DFT results

MnSi2B2O8 [P21/c], double counting: following, bands: pbesol, kelvin: 600; PBEsol+DMFT at 600 K; magnetic-ion character at the poorer band edge in DMFT, set to 0 if gapless or if a wide band determines the gap: 66 %
ZnInPS [R3m]; r²SCAN shifted to the HSE06 gap; refractive index n (λ → ∞): 2.64; high-frequency dielectric constant ε∞: 6.95; optical constant n at 589 nm: 2.88; long-wavelength Δn: 0.029; 589 nm birefringence: 0.043; E_onset (direct absorption, α = 1/μm): 1.84 eV